FPSnZn (P4/mmm); DFT (PBEsol); cell volume (Z = 1): 72.50 Å³
C14 Cr₂Zr (P6₃/mmc); DFT (PBE); cell volume (Z = 4): 181.8 Å³